r²SCAN predicts that orthorhombic NbRhZn2 in Pmmn has an ε″ (interband, 0.5 eV) of 34, an ε″ (interband, 0.75 eV) of 33, an ε″ (interband, 1 eV) of 40, an ε″ (interband, 1.25 eV) of 44, an ε″ (interband, 1.5 eV) of 37 and an ε″ (interband, 2 eV) of 23.

r²SCAN gives V5As in Cmmm an ε″ (interband, 0.5 eV) of 73, an ε″ (interband, 0.75 eV) of 54, an ε″ (interband, 1 eV) of 50, an ε″ (interband, 1.25 eV) of 47, an ε″ (interband, 1.5 eV) of 38 and an ε″ (interband, 2 eV) of 22.

r²SCAN gives monoclinic Ag4Al7 in Cm an ε″ (interband, 3 eV) of 11 and an ε″ (interband, 5 eV) of 2.4.

r²SCAN gives tetragonal RhPdPtCu in P4mm an ε″ (interband, 3 eV) of 13 and an ε″ (interband, 5 eV) of 4.9.

r²SCAN predicts that monoclinic Hf3ZnAl3 in C2/m has an ε″ (interband, 0.5 eV) of 37, an ε″ (interband, 0.75 eV) of 28, an ε″ (interband, 1 eV) of 24, an ε″ (interband, 1.25 eV) of 20, an ε″ (interband, 1.5 eV) of 19 and an ε″ (interband, 2 eV) of 18.

r²SCAN predicts that orthorhombic TaW5Mo2 in Pbam has an ε″ (interband, 3 eV) of 22 and an ε″ (interband, 5 eV) of 23.

r²SCAN gives NbNi5Zn2 in I4/mmm an ε″ (interband, 0.5 eV) of 54, an ε″ (interband, 0.75 eV) of 28, an ε″ (interband, 1 eV) of 36, an ε″ (interband, 1.25 eV) of 42, an ε″ (interband, 1.5 eV) of 40 and an ε″ (interband, 2 eV) of 44.

r²SCAN gives tetragonal LaYGe in I4/mmm an ε″ (interband, 0.5 eV) of 18, an ε″ (interband, 0.75 eV) of 17, an ε″ (interband, 1 eV) of 19, an ε″ (interband, 1.25 eV) of 18, an ε″ (interband, 1.5 eV) of 21 and an ε″ (interband, 2 eV) of 18.

r²SCAN predicts that tetragonal Co2Ni3Cu in P4/mmm has an ε″ (interband, 3 eV) of 13 and an ε″ (interband, 5 eV) of 4.1.

r²SCAN gives tetragonal Y2WRu5B2 in P4/mbm an ε″ (interband, 3 eV) of 24 and an ε″ (interband, 5 eV) of 12.

r²SCAN gives orthorhombic MgAgGa in Pmma an ε″ (interband, 3 eV) of 8.6 and an ε″ (interband, 5 eV) of 2.4.

r²SCAN gives cubic ZrCo3B in Pm-3m an ε″ (interband, 0.5 eV) of 34, an ε″ (interband, 0.75 eV) of 43, an ε″ (interband, 1 eV) of 29, an ε″ (interband, 1.25 eV) of 28, an ε″ (interband, 1.5 eV) of 26 and an ε″ (interband, 2 eV) of 21.

r²SCAN predicts that Ag2In3Sn4 in C2/m has an ε″ (interband, 0.5 eV) of 157, an ε″ (interband, 0.75 eV) of 116, an ε″ (interband, 1 eV) of 76, an ε″ (interband, 1.25 eV) of 48, an ε″ (interband, 1.5 eV) of 32 and an ε″ (interband, 2 eV) of 21.

r²SCAN predicts that monoclinic CuZn2 in C2/m has an ε″ (interband, 3 eV) of 20 and an ε″ (interband, 5 eV) of 4.2.

r²SCAN gives orthorhombic Y5Pd4Ge6 in Immm an ε″ (interband, 3 eV) of 13 and an ε″ (interband, 5 eV) of 8.9.

r²SCAN predicts that tetragonal ThNi2P2 in P4/nmm has an ε″ (interband, 3 eV) of 14 and an ε″ (interband, 5 eV) of 12.